Computed values

Compound, Space group, Functional, Remark, Mean linear thermal expansion coefficient at 300 K [10⁻⁶/K], Mean Grüneisen parameter at 300 K, Heat capacity at constant pressure at 300 K [J/(mol K)], Entropy at 298.15 K [J/(mol K)]
RuPd3Al4, Im-3m, PBEsol, -, 11.10, 2.217, 188.64, 234.32
AlTiN₂, P4/mmm, LDA, -, 6.945, 1.813, 70.60, 50.84
Rb2SiH6, Fm-3m, r2SCAN, doubtful, 34.79, 1.559, 109.17, 144.72
Hf₃SiO₈, Immm, PBEsol, -, 4.264, 1.075, 221.3, 214.8